{"compound": "tetragonal Ba13Sn8Si6As22", "space_group": "I-42m, No. 121", "system": "As on the Si site, 4d position, fractional coordinates 0, 0.5, 0.25", "method": "r²SCAN+rVV10 with HSE06 band edges", "no. of unpaired e⁻ (charge +1)": 0.00, "no. of unpaired e⁻ (charge 0)": 1, "no. of unpaired e⁻ (charge -1)": 0.00}